[r2SCAN+rVV10 shifted to the HSE06 gap] C4H5AgN4S2 (space group P-1): index of refraction at 38° to the b-axis for a wavelength of 589 nm = 1.70, 589 nm refractive index along an indicatrix axis inclined at 24° to a = 1.99, principal index of refraction at λ = 589 nm with vibration direction 30° from c = 2.14
[OFR2] Co4PdRu3 (space group P-6m2) (remark: not the ground state): ΔHf = 0.19 eV/atom
[r2SCAN+rVV10] R-3m B6O(0001) on P3221 SiO2(10-10), fit 2: minimum interfacial distance = 1.41 Å
[r2SCAN meta-GGA] As2 Cs2 O6 Sr1 (space group No. 166): calculated smallest direct gap = 4.12 eV
[r2SCAN meta-GGA] Au4 Cu8 In1 (space group No. 25): imaginary part of the dielectric constant due to interband transitions at 3 eV = 7.8, imaginary part of the dielectric constant due to interband transitions at 5 eV = 5.0
[r2SCAN+rVV10] BN(0001) [P63/mmc]/GaSb(111)A [F-43m] interface, fit 2: work of separation = 0.348 J m-2, minimum interfacial distance = 3.40 Å, interface dipole = -0.476 eV
[r2SCAN+rVV10] ErMo(CN)8·4H2O (space group P4/nmm) (remark: 4f levels left out): exfoliation energy = 43.9 meV/Å², exfoliation energy = 79 meV per atom, rigid-layer exfoliation energy = 83.6 meV/Å², monolayer IP = 7.25 eV
[r2SCAN with spin–orbit coupling] La1 N3 Y2 (space group No. 12) (remark: The undoped crystal's own electrons and holes change the coefficient by 10 μV/K or more up to 10¹⁸ per cm³ at 600 K and up to 10¹⁹ at 900 K, and the second set's often at heavier doping and lower temperature too. Those values, of which some even have their sign reversed, hang on the gap, and on giving electrons and holes the same relaxation time. r2SCAN usually makes a gap too narrow. HSE06 gives these bands a gap of 1.04 eV): Seebeck coefficient S of the undoped material in its most conductive direction at 300 K = -571 μV K⁻¹, Seebeck coefficient S of the undoped material in its most conductive direction at 600 K = -271 μV K⁻¹, Seebeck coefficient S of the undoped material in its most conductive direction at 900 K = -196 μV K⁻¹, zero-doping Seebeck coefficient at 300 K in the second most conductive principal direction = -568 μV K⁻¹, zero-doping Seebeck coefficient at 600 K in the second most conductive principal direction = -156 μV K⁻¹, zero-doping Seebeck coefficient at 900 K in the second most conductive principal direction = -130 μV K⁻¹
[r2SCAN+rVV10] a-Ti0.61Ta0.28Nb0.06Ba0.05O2.12 (remark: a learned potential made the glass): phonon heat capacity Cv(500 K) in the harmonic approximation = 0.541 J/(g K), phonon heat capacity Cv(600 K) in the harmonic approximation = 0.562 J/(g K)
[r2SCAN with HSE06 band edges] Lu2 O5 Si1 (space group No. 14), O(i), in the growth that favours it most (remark: further charges may be stable): defect formation energy ΔHD,q (q = 0, EF = EV) = 2.66 eV, defect formation energy ΔHD,q (q = -1, EF = EV) = 5.29 eV, defect formation energy ΔHD,q (q = -2, EF = EV) = 7.60 eV
[PET-OMat-S (machine-learned potential)] La3Pt6CuAu2 (space group C2/m): ΔHf = -0.71 eV/atom
[r2SCAN+rVV10] C8H7CdFO6 (space group No. 2): conduction-band mass along the layers = 5.5 m_e, conduction-band density-of-states effective mass = 7.5 m_e, effective density of states for electrons at T = 300 K = 5.2e+20 per cm³, energy difference between the first and second conduction bands = 0.12 eV, effective mass of a hole (m*h) = 30 m_e, mh* (DOS) = 15 m_e
[r2SCAN+U+rVV10] chalcophanite (ZnMn3O7·3H2O) (remark: without LO-TO splitting): highest optical phonon frequency at Γ = 3580 1/cm
[r2SCAN+rVV10] Ca2Ge(100) [Pnma]/RuSi(100) [P213] interface: work of separation = 2.13 J m-2, minimum interfacial distance = 2.58 Å
[r2SCAN+rVV10 with HSE06 band edges] Ba2ZnAs2(110) [Ibam] on top of AgLaOS(102) [P4/nmm]: valence-band offset (Ba2ZnAs2 minus AgLaOS) = 1.26 eV, conduction-band offset (Ba2ZnAs2 minus AgLaOS) = -0.02 eV
[r2SCAN meta-GGA] Gd3Si5/6H-SiC(0001): interfacial energy = 1.73 J m-2